Crystal; Space group; Method; Result
BiGa; P2₁/m, no. 11; r2SCAN+rVV10; states at Fermi level with spin-orbit coupling 0.41 per eV per atom
PtRh₉W₂; P4/mmm, no. 123; DFT-r2SCAN; "states at Fermi level with spin-orbit coupling 0.80 per eV per atom; cohesive energy with spin-orbit coupling 5.83 eV/atom"
As₃Ca₂Ni₄Sb; P4̄m2, no. 115; DFT-r2SCAN; states at Fermi level with spin-orbit coupling 0.57 per eV per atom
HfN₄TaZr₂; P2/m, no. 10; DFT-r2SCAN; "states at Fermi level with spin-orbit coupling 0.34 per eV per atom; cohesive energy with spin-orbit coupling 7.18 eV/atom"
Mg4Au2Sn; R-3m; DFT-r2SCAN; states at Fermi level with spin-orbit coupling 0.33 per eV per atom
HfNi₈Sc₃; R3m, no. 160; DFT-r2SCAN; "states at Fermi level with spin-orbit coupling 0.78 per eV per atom; cohesive energy with spin-orbit coupling 5.03 eV/atom"
Co₅Fe₂Pt₅; C2/m, no. 12; DFT-r2SCAN; "states at Fermi level with spin-orbit coupling 0.65 per eV per atom; cohesive energy with spin-orbit coupling 4.98 eV/atom"
Pd8AgSn2; Immm; DFT-r2SCAN; states at Fermi level with spin-orbit coupling 0.33 per eV per atom
NiPd₂Pt₂Ti; Pmc2₁, no. 26; DFT-r2SCAN; states at Fermi level with spin-orbit coupling 0.57 per eV per atom
AcMgHgH; P4/nmm; DFT-r2SCAN; states at Fermi level with spin-orbit coupling 0.47 per eV per atom
Ir₂NbRh; P4/mmm, no. 123; DFT-r2SCAN; "states at Fermi level with spin-orbit coupling 0.37 per eV per atom; cohesive energy with spin-orbit coupling 6.74 eV/atom"
Ti4VSiSb2; I4/mcm; DFT-r2SCAN; states at Fermi level with spin-orbit coupling 0.80 per eV per atom
InN₂SnTi₄; P6̄m2, no. 187; DFT-r2SCAN; states at Fermi level with spin-orbit coupling 0.58 per eV per atom
AuGaLa; Pnma, no. 62; DFT-r2SCAN; states at Fermi level with spin-orbit coupling 0.78 per eV per atom
Nb₇Te₆; P1̄, no. 2; DFT-r2SCAN; states at Fermi level with spin-orbit coupling 0.44 per eV per atom
Au₇Sn₃; C2/m, no. 12; DFT-r2SCAN; states at Fermi level with spin-orbit coupling 0.37 per eV per atom
Ca₂GaIr₃; R3̄m, no. 166; DFT-r2SCAN; states at Fermi level with spin-orbit coupling 0.85 per eV per atom
Hf₂Se₃Te; P3̄m1, no. 164; r2SCAN+rVV10; states at Fermi level with spin-orbit coupling 0.006 per eV per atom
La₃Pd₂Sn₃; Cmcm, no. 63; DFT-r2SCAN; states at Fermi level with spin-orbit coupling 0.38 per eV per atom
Au₃ScSn₄Sr₂; P4̄m2, no. 115; DFT-r2SCAN; states at Fermi level with spin-orbit coupling 0.33 per eV per atom
Pd₅Pt₆Ta; Immm, no. 71; DFT-r2SCAN; states at Fermi level with spin-orbit coupling 1.06 per eV per atom
AlNi₆Sn; P4/mmm, no. 123; DFT-r2SCAN; states at Fermi level with spin-orbit coupling 0.42 per eV per atom
La6SbSe5; C2/m; r2SCAN+rVV10; states at Fermi level with spin-orbit coupling 0.53 per eV per atom
BiPSb; P1̄, no. 2; r2SCAN+rVV10; states at Fermi level with spin-orbit coupling 0.13 per eV per atom
CuSn₆Sr₂; Amm2, no. 38; DFT-r2SCAN; states at Fermi level with spin-orbit coupling 0.36 per eV per atom
BiAuSe; P3m1; r2SCAN+rVV10; states at Fermi level with spin-orbit coupling 0.31 per eV per atom
Na3CeU3Se8; R-3m; r2SCAN+rVV10; states at Fermi level with spin-orbit coupling 0.45 per eV per atom
BiTaTi₆; Amm2, no. 38; DFT-r2SCAN; states at Fermi level with spin-orbit coupling 0.88 per eV per atom
Rb2USb3O12; R-3m; DFT-r2SCAN; states at Fermi level with spin-orbit coupling 0.44 per eV per atom
MgPd₂Sb₂; Pmmn, no. 59; DFT-r2SCAN; states at Fermi level with spin-orbit coupling 0.51 per eV per atom
InPt₂SrZn; I4̄m2, no. 119; DFT-r2SCAN; states at Fermi level with spin-orbit coupling 0.40 per eV per atom
C₂SnZr₄; Cmcm, no. 63; DFT-r2SCAN; states at Fermi level with spin-orbit coupling 0.39 per eV per atom